DFT results

HSE06+D3 gives a 2D sheet of VCdI<sub>4</sub> (#12) (number of layers: 1) a surface ionization potential of 6.3 eV.
r2SCAN+U gives MgCoSnO<sub>4</sub> (#74) a separation of the two highest valence bands in the VBM spin channel of 0.00 eV.
r2SCAN gives Zr4NbC5 (I4/mmm) a g(E<sub>F</sub>) of 0.21 per eV per atom.
r2SCAN gives CaF2-type PtAl<sub>2</sub> (uniaxial [111] strain of +2.4%) a lowest zone-center optical phonon frequency (negative if imaginary) of 226.8 cm-1.
MACE-MPA-0 (machine-learned potential) gives AgGe<sub>2</sub>Te<sub>3</sub> (#12) (C2/m configuration) an average volume per atom of 26 Å³/atom.
HSE06 predicts that CsPO<sub>2</sub>S (#2) has a theoretical E<sub>gap</sub> of 5.6 eV.
HSE06 gives LaNiHf2N4 (Cmcm) a magnitude of the largest Ni magnetic moment within atomic spheres of 0.90 μB.
r2SCAN predicts that Ca<sub>2</sub>LaNi<sub>8</sub>Pt (#166) has a magnetic moment of 0.2 μ_B/atom.
PET-MAD-S 1.6 (machine-learned potential) predicts that Mg2SeTe (P3m1) has a bulk elastic modulus of 41 GPa.
r2SCAN predicts that YbCd(110) (#221) (terminated by YbCd over YbCd) has a work function Φ of 3.3 eV.
r2SCAN+rVV10 predicts that Rb<sub>2</sub>LiYbCl<sub>6</sub> (#225) has a magnetic moment of 0.0 μ_B/atom.
r2SCAN predicts that Li<sub>3</sub>RhH<sub>6</sub> (#62) has a per-atom electron population of the occupied Rh(4d) states of 8.4, a Rh 4d-band center vs. VBM (occupied states) of -1.46 eV, a per-atom electron population of the occupied H(1s) states of 1.3 and a H 1s-band center vs. VBM (occupied states) of -2.46 eV.
DD-RSH-CAM predicts that Si on Ga's site in Sr2GaGeN (P21/m) (remark: further charges may be stable) has a trap level E<sub>t</sub> − E<sub>v</sub> (+/0) of 0.49 eV and a trap depth E<sub>c</sub> − E<sub>t</sub> (+/0) of 0.02 eV.
r2SCAN gives CuPdTeO<sub>6</sub> (#15) (remark: without LO-TO splitting) a highest phonon wavenumber at q = 0 (without LO–TO splitting) of 671 cm-1.
r2SCAN gives LaFeIrSn<sub>2</sub> (#119) (remark: not the ground state) an electronic DOS in a window of about ±0.2 eV centered on the Fermi energy of 0.663 states/eV per atom, a spin polarization P close to the Fermi level of 3.72 % and a largest local spin magnetic moment μ<sub>spin</sub> of 2.791 μB.
r2SCAN gives Na2CuAsS4 (I-4) a formation energy per atom of -0.7 eV per atom.
r2SCAN predicts that Sc<sub>2</sub>Rh<sub>4</sub>GaAl (#123) has an elastic modulus c<sub>11</sub> of 302 GPa, an elastic modulus c<sub>12</sub> of 122 GPa, an elastic modulus c<sub>13</sub> of 116 GPa, an elastic modulus c<sub>33</sub> of 309 GPa, an elastic modulus c<sub>44</sub> of 90.2 GPa and an elastic modulus c<sub>66</sub> of 97.1 GPa.
r2SCAN gives Ga<sub>2</sub>SiO<sub>5</sub> (#11) a density ρ of 4.88 g/cm³, a formation energy ΔE<sub>cp</sub> relative to the most competing phases of 27 meV atom⁻¹ and a cohesive energy E<sub>c</sub> of 5.48 eV per atom.
HSE06 gives the Ge 3d5/2 core level of Sn3GeO8 (Immm) a core-electron binding energy (CEBE) measured from the VB top of 28.58 eV.
r2SCAN gives Y<sub>3</sub>MgAgAu<sub>2</sub>Ga<sub>2</sub> (#38) an unscreened Drude ħω_p of 3.81 eV, a minimum unscreened ħω_p over polarizations of 2.61 eV, a position of the lowest plasmon resonance of 12.95 eV, a plasmonic quality factor −ε<sub>1</sub>/ε<sub>2</sub> at 633 nm of 0.23, a solar absorptance α<sub>s</sub> (opaque) of 40 % and a T<sub>lum</sub> (film thickness 10 nm) of 25 %.
r2SCAN+rVV10 gives ZrI5 (P-1) a per-atom electron population of the occupied Zr(4d) states of 2.7, a per-atom electron population of the occupied I(5p) states of 5.2 and an I 5p-band center vs. VBM (occupied states) of -1.77 eV.
rVV10 predicts that a 2D sheet of ZrMoSe<sub>4</sub> (#8) (number of layers: 1) has a cleavage energy E<sub>cl</sub> of 0.5 J/m^2.
r2SCAN+rVV10 gives C5H16Cl2MgO9P2 (P-1) an elastic shear modulus of 7.9 GPa, an elastic modulus of 20.2 GPa, a lateral contraction ratio ν of 0.28, a density ρ of 1.82 g/cm³, a K of 13.3 GPa and a universal anisotropy index A^U of 2.9.
PBEsol+D3 predicts that the (001) surface of Ca2LaSbO6 (P21/c) (4.1 Å film) has a theoretical minimum direct band gap of 2.158 eV.